Crystal; Symmetry; Case; Functional; Remark; Result
ordered Zr₀.₇₅Ti₀.₂₅Se; Fdd2, no. 43; -0.8% biaxial strain in the (100) plane; DFT (r2SCAN); -; mean atomic volume 19 Å3/atom
Sr₆Al₇O₁₆; I-43d, no. 220; -; DFT (r2SCAN); -; "average Bader charge of Sr 1.58 e; average Bader charge of Al 2.56 e; average Bader charge of O -1.71 e"
BeMg₂ZnSeTe₃; Amm2, no. 38; -; hybrid DFT (HSE06); without LO-TO splitting; highest optical phonon frequency at Γ 451 cm-1
MgHfIr₂; Fm-3m, no. 225; -; DFT (r2SCAN); -; "shear modulus 108 GPa; E 276 GPa"
InTe5; Cm; -; r²SCAN+rVV10; -; "ħω_p (intraband, unscreened) 4.92 eV; minimum Drude plasma frequency over polarization directions 3.96 eV; lowest plasmon frequency 16.67 eV; plasmonic quality factor −ε1/ε2 at 633 nm 0.76; αs (opaque sample) 25 %; visible transmittance T_vis at a film thickness of 10 nm 16 %"
P63/mmc Mg(10-11) on F-43m SiC(110); -; -; r²SCAN+rVV10; -; "shortest nearest-neighbour distance across the interface 2.09 Å; interface dipole potential step ΔV -1.46 eV"
Sc6ReO12; R-3; -; DFT (r2SCAN); -; "mean Sc on-site force constant 240 N/m; mean Re on-site force constant 620 N/m; mean O on-site force constant 206 N/m"
FrRbAt2O6; Pm; -; DFT (r2SCAN); -; "electron effective mass mn* (density of states) 0.49 mₑ; effective density of states for electrons at T = 300 K 8.5e+18 cm^-3; gap to the next-higher conduction band 0.15 eV; mh 0.51 mₑ; density of states effective mass of holes 0.48 mₑ; effective DOS Nv (T = 300 K) 8.4e+18 cm^-3"